DFT results

With phonons alone in r²SCAN, at 300 K, we obtain for Mo₂B (dimolybdenum boride) (I4/m) an electronic mean free path ℓ at room temperature calculated with r²SCAN of 3.2 nm.